[r²SCAN] chalcopyrite copper aluminium disulphide (space group I-42d, No. 122): Fröhlich coupling α of the electrons = 0.40, binding of the electrons' large polaron = 21.7 meV, mass of the electrons' large polaron = 0.415 mₑ, Fröhlich coupling α of the holes = 0.72, binding of the holes' large polaron = 39.5 meV